r²SCAN run on ScAm2TaO7 (Imma) finished: other spins edge below the valence band top = 2.17 eV, other spins edge above the conduction band bottom = 1.61 eV
r2SCAN+U+rVV10 run on CdMnH2Cl8 (C2/m) finished: other spins edge below the valence band top = 0.03 eV, other spins edge above the conduction band bottom = 1.70 eV
r2SCAN+U run on AlPuF6 (Fm-3m) finished: other spins edge below the valence band top = 4.00 eV, other spins edge above the conduction band bottom = 1.56 eV
r2SCAN+U+rVV10 run on KCoFe2Br8 (P1) finished: other spins edge below the valence band top = 0.41 eV, other spins edge above the conduction band bottom = 1.11 eV
r2SCAN+rVV10 run on C9H20ClO3PV (P-1) finished: other spins edge below the valence band top = 1.70 eV, other spins edge above the conduction band bottom = 0.23 eV
r2SCAN+U run on K5PuF9 (Cmc21) finished: other spins edge below the valence band top = 0.72 eV, other spins edge above the conduction band bottom = 0.96 eV
r2SCAN+U run on Zn3Fe9(PO4)8 (P-1) finished: other spins edge below the valence band top = 0.01 eV, other spins edge above the conduction band bottom = 0.02 eV
r2SCAN+U run on RbCaCeBr6 (P-31c) finished: other spins edge below the valence band top = 1.51 eV, other spins edge above the conduction band bottom = 0.86 eV
r2SCAN+U run on Zn2NiMn3O8 (C2/m) finished: other spins edge below the valence band top = 1.11 eV, other spins edge above the conduction band bottom = 1.24 eV
r²SCAN run on Cu6OF11 (P1) finished: other spins edge below the valence band top = 0.09 eV, other spins edge above the conduction band bottom = 0.71 eV
r2SCAN+rVV10 run on AuIrF6 (P-1) finished: other spins edge below the valence band top = 0.01 eV, other spins edge above the conduction band bottom = 1.90 eV
r2SCAN+U+rVV10 run on LiIn2CrBr6 (P21/c) finished: other spins edge below the valence band top = 0.07 eV, other spins edge above the conduction band bottom = 1.63 eV
r2SCAN+rVV10 run on technetium hexafluoride (Pnma) finished: other spins edge below the valence band top = 2.73 eV, other spins edge above the conduction band bottom = 0.44 eV
r²SCAN run on Al2Am6SiS14 (P3) finished: other spins edge below the valence band top = 0.71 eV, other spins edge above the conduction band bottom = 2.62 eV
r2SCAN+U+rVV10 run on CoC4O4·6H2O (P21/c) finished: other spins edge below the valence band top = 0.08 eV, other spins edge above the conduction band bottom = 0.02 eV
r2SCAN+rVV10 run on Cs4USe4 (I-42m) finished: other spins edge below the valence band top = 0.68 eV, other spins edge above the conduction band bottom = 0.92 eV